DFT results

triclinic C20H12Cd3N14S6(11-1) surface (No. 2), terminated by S over S and HS by r2SCAN+rVV10 => cleavage energy per unit area 15.2 meV/Å², tensile surface stress τ averaged over in-plane directions 0.1 N/m
hexagonal YGaO3 (P63cm) by r2SCANh => E_f -3.0 eV per atom
Na4B2O5 (C2/c) by DFT-r2SCAN => E above hull 0.0 meV/atom, E_coh per atom 5.07 eV per atom, crystallographic density Dx 2.61 g/cm³
rhombohedral potassium iridium selenide KIrSe2(11-20) surface (No. 166), thickness t = 9.7 Å by N12-SX => surface EA 2.7 eV
monoclinic Ca2O5S (No. 12) by DFT-r2SCAN => m*h,b 0.79 m_e, mh at 4° to [100] 35 m_e
Fe13Ge3 (Pm-3m), +3% uniaxial strain along [111] by DFT-HSE06 => density of states N(E) averaged over approximately EF ± 0.4 eV 0.303 states/eV per atom, spin polarization near EF -24.02 %, maximum local spin moment 3.150 μB
BaZn(CO3)F2 (P63/m), Cl on O's site by r2SCAN with HSE06 band edges (remark: further charges may be stable) => (+1/-1) transition level above the valence band 4.67 eV, (+1/-1) transition level below the conduction band 2.48 eV
orthorhombic AsCdSbSn (No. 24) by PET-OMAD-S (machine-learned potential) => min. optical phonon freq. at Γ (imag. as negative) 40.59 cm^-1, mean κ_lat (T = 300 K) 4.088 W/(m K), Tr(κL)/3 at room temperature with zero isotopic mass variance 4.128 W/(m K)
kesterite-type copper zinc germanium sulfide, aluminum-for-zinc substitution, in the growth regime where the defect forms most readily by r2SCAN with HSE06 band edges => formation energy (EF = Eg/2) 0.53 eV
rhombohedral strontium hexafluorosilicate (SrSiF6) (No. 166), free carriers (electrons) by r2SCAN + spin-orbit coupling => Seebeck coefficient at room temperature and a carrier concentration of 1e+18 cm⁻³ -407 μV/K, Seebeck coefficient at room temperature and a carrier concentration of 1e+19 cm⁻³ -216 μV/K, Seebeck coefficient at room temperature and a carrier concentration of 1e+20 cm⁻³ -70 μV/K
cubic lead diselenide (PbSe2) (No. 225) by MACE-MPA-0 (machine-learned potential) => E_f 0.1 eV per atom
Na3N (Pm-3m), P substituting for N, 1 in 8 by WC (remark: doubtful: it includes the strain energy of another functional's geometry) => energy of substitution -1.1 eV